Simulation summary

Formula & Symmetry & Functional & Volume of the conventional unit cell [Å³] & Number of formula units Z & Volume per atom [Å³] \\
\hline
NaBeAs & P63/mmc & PBE & 114.4 & 2 & 19.07 \\